Computed values

PET-OMat-S (machine-learned potential) run on Ru-Cu-Pt-Ni compound Ru3CuPtNi7 (space group Pmmm) finished: cell volume (Z = 1) = 145.6 Å³